First-principles data

Q: What does r²SCAN give for CaPt2Si3 (C2/m)?
A: The DOS at the Fermi level is 0.21 per eV per atom.

Q: What does r²SCAN give for Sr4Pt9Al24 (P-1)?
A: The DOS at the Fermi level is 0.30 per eV per atom.

Q: What does r²SCAN give for LaAu4 (I4/mmm)?
A: The DOS at the Fermi level is 0.30 per eV per atom.

Task: estimate the r²SCAN result for Li4BaAg2 (P42/mnm).
Answer: DOS at the Fermi level 0.56 per eV per atom

Task: estimate the r²SCAN result for alpha-Na2MgPb.
Answer: DOS at the Fermi level 0.016 per eV per atom

Task: estimate the r²SCAN result for LaAu2Ge2 (I4/mmm).
Answer: DOS at the Fermi level 0.27 per eV per atom

Q: What does r²SCAN+rVV10 give for ZnBi (P63/mmc)?
A: The DOS at the Fermi level is 0.33 per eV per atom.

Q: What does r²SCAN give for Sc4RhCu3 (Pmmm)?
A: The DOS at the Fermi level is 0.69 per eV per atom.

Q: What does r²SCAN give for Ti2FeIrSb2 (R3m)?
A: The DOS at the Fermi level is 0.39 per eV per atom.

Q: What does r²SCAN+rVV10 give for La4SbS3 (Pmmm)?
A: The DOS at the Fermi level is 0.52 per eV per atom.

Task: estimate the r²SCAN result for Rh2Sn3 (P63/mmc).
Answer: DOS at the Fermi level 0.33 per eV per atom

Task: estimate the r²SCAN result for VW2Mn5B2 (P4/mbm).
Answer: DOS at the Fermi level 0.48 per eV per atom

Task: estimate the r²SCAN result for Ti4Ga2CO (P-3m1).
Answer: DOS at the Fermi level 0.39 per eV per atom

Task: estimate the r²SCAN result for Ba2SrGa2Si2 (Immm).
Answer: DOS at the Fermi level 0.29 per eV per atom

Q: What does r²SCAN give for Ba3Ag2PuO9 (P-3m1)?
A: The DOS at the Fermi level is 0.14 per eV per atom.

Task: estimate the r²SCAN result for Ta4Nb3Co6 (R-3m).
Answer: DOS at the Fermi level 0.88 per eV per atom

Task: estimate the r²SCAN result for Cu7Te4 (P-3m1).
Answer: DOS at the Fermi level 0.27 per eV per atom

Task: estimate the r²SCAN result for TaFeRu2 (Fm-3m).
Answer: DOS at the Fermi level 0.24 per eV per atom

Q: What does r²SCAN give for La2Mg4RhIr (Amm2)?
A: The DOS at the Fermi level is 0.65 per eV per atom.

Q: What does r²SCAN+rVV10 give for Nb2NiSe2S4 (C2/m)?
A: The DOS at the Fermi level is 0.15 per eV per atom.

Task: estimate the r²SCAN result for Ti5SiB2 (I4/mcm).
Answer: DOS at the Fermi level 0.67 per eV per atom

Task: estimate the r²SCAN result for BaPtCuAl (R3m).
Answer: DOS at the Fermi level 0.59 per eV per atom

Task: estimate the r²SCAN result for Cu6TiVSe8 (P-4m2).
Answer: DOS at the Fermi level 0.57 per eV per atom

Q: What does r²SCAN give for LaMnCuP2 (I-4m2)?
A: The DOS at the Fermi level is 0.21 per eV per atom.